{"formula": "AgMg2WO6", "sg": "P21/c", "xc": "DFT (r2SCAN)", "energy above hull [meV/atom]": 111, "cohesive energy [eV/atom]": 5.24, "density [g/cm³]": 6.41, "formation energy with spin-orbit coupling [eV/atom]": -2.103}
{"formula": "Zn7In6", "sg": "R-3m", "xc": "DFT (r2SCAN)", "mean Bader charge (Zn) [e]": -0.07, "mean Bader charge (In) [e]": 0.08}
{"formula": "Ti5Sb3", "sg": "Pnma", "xc": "DFT (r2SCAN)", "density [g/cm³]": 6.57, "energy above competing phases [meV/atom]": -3, "cohesive energy [eV/atom]": 4.44, "states at Fermi level [per eV per atom]": 0.67}
{"formula": "ordered Ta0.5Nb0.5N", "sg": "P321, #150", "xc": "hybrid DFT (HSE06)", "density of states within about 0.4 eV of the Fermi level [states/eV per atom]": 0.086}